| Formula | Space group | Theory | Remark | Energy of formation [eV/atom] |
|---|---|---|---|---|
| LiBaB9O15 | R-3c | BLYP | - | -2.66 |
| Rh3PtB2 | Pm | r2SCAN | - | -0.33 |
| Tb5AsSe5 | #12 | r2SCAN | - | -2.13 |
| InAl3As2Sb2 | #8 | SCAN+rVV10 | - | -0.29 |
| CrCoP | P-62m | r2SCAN | - | -0.54 |
| CaPdF6 | #166 | r2SCAN | - | -2.48 |
| Y9Al3SO2 | #164 | AM05 | doubtful: it includes the strain energy of another functional's geometry | -1.22 |
| CaScCo4 | F-43m | r2SCAN | - | -0.01 |